Calculated properties

With r²SCAN, we obtain for CuAlGeS4 (I-4, no. 82) a crystallographic density Dx of 3.39 g/cm^3, a formation energy with respect to competing phases of 0 meV per atom and a cohesive energy Ec of 4.04 eV per atom. In experiments on CuAlGeS4 (tetragonal), the density is 3.4 g/cm³ (calculated from lattice parameters, X-ray).

Calculations on a free-standing 2D crystal of ordered GaSe0.5S0.5 (two monolayers in the same orientation, sulfur above selenium) with DFT-LDA yield an interlayer binding energy Eb of the two sheets of 0.063 J m-2.

Calculations on YCuS2 (P3m1, no. 156) with r2SCAN+rVV10 yield a crystallographic density Dx of 4.50 g/cm^3, a formation energy with respect to competing phases of 21 meV per atom and a cohesive energy Ec of 5.26 eV per atom.

Calculations on B2 Mo0.5W0.5 (Pm-3m, no. 221) with LAK yield a computed band-gap energy of 0.00 eV.